Crystal	Method	Remark	Electron barrier [eV]	Hole barrier [eV]
PtSe2(0001) [P-3m1]/CeO2(111) [Fm-3m] contact	r2SCAN+rVV10 with HSE06 band edges	this method failed a lab check: a barrier's change between two metals on one substrate	1.42	2.06
Tm(0001) [P6_3/mmc]/GaN(0001)B [P6_3mc] contact, fit 4	r2SCAN+rVV10 with HSE06 band edges	this method failed a lab check: a barrier's change between two metals on one substrate; 4f levels left out	0.877	2.32
Cmcm CaTi2O4(001) on C2/m Y2Si2O7(010)	r2SCAN+rVV10 with HSE06 band edges	this method failed a lab check: a barrier's change between two metals on one substrate	1.40	5.21
ScIn3 on GaN(0001)	r2SCAN with HSE06 band edges	this method failed its lab check	0.13	3.02